| compound | symmetry | method | result |
|---|---|---|---|
| Zr6NbN7 | R-3m | MACE-MPA-0 (machine-learned potential) | volume of the conventional unit cell (hexagonal axes, Z = 3) 506.2 Å³ |
| TiCoAl5 | P4/mmm | HSE | unit-cell volume 104.8 Å³; number of formula units Z 1 |
| NbBe$_{12}$ | I4/mmm | r²SCAN | unit-cell volume (26 atoms) 225.2 Å³ |
| tetragonal Fe2TbGe2 | I4/mmm | r²SCAN | unit cell volume (10 atoms) 167.3 Å³ |